DFT results

Crystal, Symmetry, System, Theory, Result
lanthanum magnesium nitride La6Mg23N, "Fm-3m, No. 225", -, r2SCAN, bulk modulus 41 GPa
Sc3Zr2Fe2, C2/m, -, r2SCAN with spin–orbit coupling, "orbital moments (spins along b, Zr) -0.005 μB"
Au6GeBi2, "P-3, No. 147", "point defect Mg_Bi, 1 of 6 replaced", PBEsol, density of states within about 0.4 eV of the Fermi level 0.337 states/eV per atom
lanthanum zinc gallium germanide La2Zn4Ga3Ge, "P-4m2, No. 115", -, r2SCAN, mean Bader basin volume (La) 22.9 Å³; mean Bader basin volume (Zn) 17.0 Å³; mean Bader basin volume (Ga) 20.0 Å³; mean Bader basin volume (Ge) 21.9 Å³
"MgF2(100) deposited on FeF2(001), fit 2", -, -, r2SCAN+rVV10 with HSE06 band edges, valence offset (film less substrate) -4.04 eV; conduction offset (film less substrate) 1.89 eV
lithium phosphate monobasic (LiH2PO4), "Pna21, No. 33", -, r2SCAN, electron density of states mass 0.56 m_e; effective density of conduction states at 300 K 1e+19 per cm³; distance to the next conduction band 2.23 eV; hole mass 5.1 m_e; hole density of states mass 11 m_e; effective density of valence states at 300 K 9.4e+20 per cm³
calcium indium nitride Ca2InN, "Cmcm, No. 63", -, r2SCAN, "phonon-limited resistivity at 300 K along the best direction in r2SCAN, with any correction for spin-orbit coupling 66.51 μΩ cm"
GaCrGeS5, "Pnma, No. 62", -, r2SCAN+rVV10, volume 22.0 Å³/atom
V2Si4O11, "P-1, No. 2", -, r2SCAN+U, bulk modulus 93 GPa
potassium rhenium sulfide K2ReS4, "P21/m, No. 11", -, r2SCAN+rVV10, magnetic moment 0.14 μB/atom
AlSiCN, "P3m1, No. 156", -, HSE06, computed band gap 4.42 eV
Hf2SbTe2, "P21/m, No. 11", -, r2SCAN+rVV10, mean Bader basin volume (Hf) 15.6 Å³; mean Bader basin volume (Sb) 34.5 Å³; mean Bader basin volume (Te) 37.0 Å³
Cr-Mn-Co compound Cr2MnCo, "Pmmm, No. 47", -, r2SCAN, quadrupole coupling size (Co) 16.8 MHz; highest NQR line (Co) 3.55 MHz
Rb2VI3F, "Immm, No. 71", -, PET-OMat-S (machine-learned potential), lowest optical phonon at the zone centre (negative if imaginary) 30.69 cm⁻¹
titanium diphosphide (TiP2), "Pnma, No. 62", -, r2SCAN, resistivity rise at 300 K 0.42 % per K; resistivity at 77 K 3.7 μΩ cm; resistivity of 8nm wire along best of three axes at 300 K 66 μΩ cm; current weighted mean free path at 300 K 9.5 nm; Drude lifetime at 300 K 21 fs; electronic thermal conductivity by Wiedemann Franz at 300 K 15 W/(m K)
AcSbO4, "P21/c, No. 14", -, r2SCAN, formation energy -2.60 eV/atom